Simulation summary

RhLaNP (#129) was studied in DFT (PBEsol), where its volume of the conventional unit cell (Z = 2) equals 124.3 Å³.
Within PET-OMAD-S (machine-learned potential), CdZn2Sr3Ba3Ge3 (#44) is found to have a volume of the conventional unit cell (Z = 2) of 722.3 Å³.
Ni2O5S (#141) was studied in r²SCAN+U, where its volume of the conventional unit cell (Z = 4) equals 349.1 Å³.
Cd2Zn3MgS2Se4 (#8) was studied in HSE06 hybrid DFT, where its volume of the conventional unit cell (24 atoms) equals 583.3 Å³ and its volume per atom equals 24.30 Å³.
Within PBE+D3(BJ), GeSSe (#11) is found to have a volume of the conventional unit cell (6 atoms) of 124.8 Å³.
Within r²SCAN+rVV10, NiPt3O8 (R-3m) is found to have a volume of the conventional unit cell (hexagonal axes, Z = 3) of 407.9 Å³ and a volume per atom of 11.33 Å³.
Within SevenNet-l3i5 (machine-learned potential), W3GeSi5 (#107) is found to have a volume of the conventional unit cell (Z = 2) of 252.4 Å³.
Hf2CaSrO6 (#146) was studied in r²SCAN+rVV10, where its volume of the conventional unit cell (hexagonal axes) equals 397.8 Å³ and its number of formula units Z equals 3.
Within HSE06+D3, Ir2SnO7 (#15) is found to have a volume of the conventional unit cell of 431.6 Å³ and a number of atoms in the cell of 40.
GaLiSi2O6 (#21) was studied in HSE06 hybrid DFT, where its volume of the conventional unit cell (20 atoms) equals 267.8 Å³ and its volume per atom equals 13.39 Å³.
Within HSE06 hybrid DFT, AlB3N4 (#38) is found to have a volume of the conventional unit cell (Z = 2) of 115.7 Å³ and a volume per atom of 7.231 Å³.
Within rSCAN, Ni2AuCd (P4/mmm) is found to have a volume of the conventional unit cell of 57.02 Å³ and a number of formula units Z of 1.
Within CHGNet 0.3.0 (machine-learned potential), FeCo2Ga (Fm-3m) is found to have a volume of the conventional unit cell (Z = 4) of 187.1 Å³ and a volume per atom of 11.70 Å³.
Within PBEsol+D3, cadmium diarsenide (#98) is found to have a volume of the conventional unit cell of 285.4 Å³ and a number of atoms in the cell of 12.
Within DFT (PBEsol), Al6AsN5 (#157) is found to have a volume of the conventional unit cell of 143.2 Å³ and a number of atoms in the cell of 12.
NaLi2LaP2 (P-3m1) was studied in PET-OMat-S+D3(BJ) (machine-learned potential), where its volume of the conventional unit cell equals 108.7 Å³ and its number of formula units Z equals 1.
GaAlP2 (R3m) was studied in SevenNet-0 (machine-learned potential), where its volume of the conventional unit cell (hexagonal axes) equals 250.4 Å³ and its number of atoms in the cell equals 12.
Pb3Co2 (#164) was studied in GAM (remark: doubtful: it relaxed to a cell whose proportions differ from the given one's by over 8%), where its volume of the conventional unit cell (Z = 1) equals 114.5 Å³ and its volume per atom equals 22.90 Å³.
ZrCdN2 (#166) was studied in DFT (PBEsol), where its volume of the conventional unit cell (hexagonal axes, 12 atoms) equals 151.5 Å³.
Au2Na4SbP (#38) was studied in r2SCAN meta-GGA, where its volume of the conventional unit cell equals 377.3 Å³ and its number of formula units Z equals 2.
Within PET-MAD-S 1.6 (machine-learned potential), Au2MgGeSe4 (#121) is found to have a volume of the conventional unit cell of 404.8 Å³ and a number of formula units Z of 2.
Within PET-MAD-S 1.6 (machine-learned potential), TaNb5C6 (R32) is found to have a volume of the conventional unit cell (hexagonal axes, 36 atoms) of 472.0 Å³ and a volume per atom of 13.11 Å³.
Within DFT (PBEsol), Ru2Co2LaCa (#44) is found to have a volume of the conventional unit cell of 199.0 Å³ and a number of atoms in the cell of 12.
V9RhCr2Mg6O24 (#12) was studied in r2SCAN meta-GGA, where its volume of the conventional unit cell equals 888.7 Å³ and its number of formula units Z equals 2.
Within LDA+SOC, BaTiO3 (P63/mmc) is found to have a volume of the conventional unit cell of 137.5 Å³ and a number of atoms in the cell of 10.
V6O13 (C2/m) was studied in r2SCAN meta-GGA, where its volume of the conventional unit cell (38 atoms) equals 431.7 Å³ and its volume per atom equals 11.36 Å³.
Within vdW-DF3-opt2, Mo2TaSi2C5 (#156) is found to have a volume of the conventional unit cell (Z = 1) of 120.7 Å³ and a volume per atom of 12.07 Å³.
Y6IrCu5 (Cmmm) was studied in r2SCAN meta-GGA, where its volume of the conventional unit cell equals 495.1 Å³, its number of atoms in the cell equals 24 and its volume per atom equals 20.63 Å³.
Within r²SCAN+rVV10, tin monosulfide (#5) is found to have a volume of the conventional unit cell (Z = 16) of 797.1 Å³.
Within r2SCAN meta-GGA, Fe7Mn (#65) (remark: doubtful) is found to have a volume of the conventional unit cell (16 atoms) of 195.0 Å³.
wurtzite zinc oxide was studied in B3LYP, where its volume of the conventional unit cell (Z = 2) equals 49.04 Å³ and its volume per atom equals 12.26 Å³.
Al2PBi (#160) was studied in DFT (PBE), where its volume of the conventional unit cell (hexagonal axes, 12 atoms) equals 322.5 Å³.